Simulation summary

Sr<sub>2</sub>Ag<sub>2</sub>SiGe (space group No. 99) by DFT-LDA => unit-cell volume 138.2 Å³, number of formula units Z 1
lithium lanthanum telluride (LiLaTe<sub>2</sub>) (space group No. 166) by r2SCAN+rVV10 => unit-cell volume (hexagonal axes) 377.3 Å³, number of formula units Z 3
intermetallic MgScRhPt (space group No. 131) by SG4 => unit-cell volume 126.1 Å³, number of formula units Z 2
palladium sulfide (Pd<sub>3</sub>S<sub>8</sub>) (space group No. 148) by DFT (r2SCAN) => unit-cell volume (hexagonal axes, Z = 3) 605.2 Å³
full-Heusler LuNi<sub>2</sub>Sn by DFT (r2SCAN) => unit-cell volume 256.0 Å³, number of formula units Z 4
intermetallic Ir<sub>2</sub>Ru (space group No. 71) by DFT-LDA => unit-cell volume (6 atoms) 81.06 Å³
ordered NaBeAs<sub>0.5</sub>Sb<sub>0.5</sub> (space group No. 187) by DFT (PBEsol) => unit-cell volume 124.4 Å³, number of atoms in the cell 6
rubidium barium indium iodide (RbBaInI<sub>4</sub>) (space group No. 9) by r2SCAN+rVV10 => unit-cell volume 1165 Å³, number of formula units Z 4
2H-Ag by DFT-LDA => unit-cell volume 32.31 Å³, number of atoms in the cell 2, volume per atom 16.16 Å³
TaPt<sub>2</sub>S<sub>3</sub>TeSe<sub>2</sub> (space group No. 8) by HSE06+D3(BJ) => unit-cell volume (Z = 2) 356.9 Å³
ε-HfH2 (space group I4/mmm) by DFT (PBE) => unit-cell volume (6 atoms) 52.08 Å³
cadmium zinc sulfide (CdZn<sub>2</sub>S<sub>3</sub>) (space group No. 160) by DFT (r2SCAN) => unit-cell volume (hexagonal axes) 385.4 Å³, number of atoms in the cell 18, volume per atom 21.41 Å³